{"compound": "CsCl-type ZrRu", "system": "(1 0 0) slab, terminated by a half layer of Ru over Zr", "method": "r2SCAN", "surface energy [J/m²]": 2.42}
{"compound": "zirconium monogermanide (ZrGe)", "space_group": "Cmcm, No. 63", "system": "(0 1 0) slab, 10.1 Å slab", "method": "PBEsol", "surface energy [J/m²]": 1.64}
{"compound": "MgBeC", "space_group": "P6_3/mmc, No. 194", "system": "(10-12) slab", "method": "r2SCAN", "surface energy [J/m²]": 1.57}
{"compound": "Mg3Hg2Se5", "space_group": "I-4m2", "system": "(101) surface", "method": "r2SCAN+rVV10", "remark": "may be polar", "surface energy [J/m²]": 0.55}
{"compound": "NaTaS2", "space_group": "P-6m2", "system": "(0001) surface, another cut", "method": "r2SCAN", "remark": "may be polar", "surface energy [J/m²]": 1.05}
{"compound": "Pd2Au3Sn2", "space_group": "C2/m, No. 12", "system": "(1 0 0) slab, 9.2 Å slab", "method": "LDA", "remark": "doubtful: it includes the strain energy of another functional's geometry", "surface energy [J/m²]": 1.39}
{"compound": "HgCdPo2", "space_group": "Pnma, No. 62", "system": "(2 1 0) slab", "method": "r2SCAN+rVV10", "remark": "perhaps lowered by a distortion", "surface energy [J/m²]": 0.31}
{"compound": "Sr2Ag2Ga", "space_group": "C2/c, No. 15", "system": "(1 0 0) slab, 20.0 Å slab", "method": "HISS", "remark": "doubtful: it includes the strain energy of another functional's geometry", "surface energy [J/m²]": 0.53}
{"compound": "Nb4Fe5Sb4", "space_group": "P-43m, No. 215", "system": "(1 1 0) slab", "method": "r2SCAN", "surface energy [J/m²]": 1.59}
{"compound": "LaV3O9", "space_group": "P2_1/m, No. 11", "system": "(0 1 0) slab, terminated by O over V", "method": "r2SCAN", "surface energy [J/m²]": 0.54}
{"compound": "La6In2Al", "space_group": "P-62m, No. 189", "system": "(10-10) slab, 7.3 Å slab", "method": "HSE12s", "remark": "doubtful: it includes the strain energy of another functional's geometry", "surface energy [J/m²]": 0.87}
{"compound": "CaBe(CO3)2", "space_group": "C2/c, No. 15", "system": "(1 0 -1) slab", "method": "r2SCAN", "surface energy [J/m²]": 0.24}
{"compound": "CrPt5", "space_group": "Cmmm", "system": "(151) surface", "method": "r2SCAN", "surface energy [J/m²]": 1.92}
{"compound": "Ca4AsCl5", "space_group": "Cmmm, No. 65", "system": "(1 0 0) slab", "method": "r2SCAN", "surface energy [J/m²]": 0.30}
{"compound": "Mn2Fe5Al", "space_group": "I4/mmm, No. 139", "system": "(1 1 6) slab", "method": "r2SCAN", "surface energy [J/m²]": 2.36}
{"compound": "Zr2GeO6", "space_group": "C2/c, No. 15", "system": "(3 1 -2) slab", "method": "r2SCAN", "surface energy [J/m²]": 1.24}
{"compound": "Ba3Ge4", "space_group": "Immm, No. 71", "system": "(1 0 0) slab, 6.4 Å slab", "method": "PET-MAD-S 1.6 (machine-learned potential)", "surface energy [J/m²]": 0.56}
{"compound": "Cd2AuAlS4", "space_group": "I-42m", "system": "(101) surface", "method": "r2SCAN", "surface energy [J/m²]": 0.32}
{"compound": "monoclinic palladium diselenide", "system": "(1 0 0) slab", "method": "r2SCAN", "surface energy [J/m²]": 0.58}
{"compound": "Bi2InTaO7", "space_group": "Imma, No. 74", "system": "(1 0 1) slab", "method": "r2SCAN", "surface energy [J/m²]": 0.79}
{"compound": "Hf2Ni3CuAl2", "space_group": "P3m1, No. 156", "system": "(11-20) slab, 6.1 Å slab", "method": "HSE12s", "remark": "doubtful: it includes the strain energy of another functional's geometry", "surface energy [J/m²]": 2.17}
{"compound": "Ge3Sb4O12", "space_group": "I-43d, No. 220", "system": "(3 2 1) slab", "method": "r2SCAN", "remark": "may be polar", "surface energy [J/m²]": 0.88}
{"compound": "CaCoP2O7", "space_group": "P-1, No. 2", "system": "(0 0 1) slab, terminated by O over O and CaP", "method": "r2SCAN+U", "surface energy [J/m²]": 0.58}
{"compound": "CaMgAl2Si2N6", "space_group": "P21", "system": "(101) surface", "method": "r2SCAN", "surface energy [J/m²]": 1.71}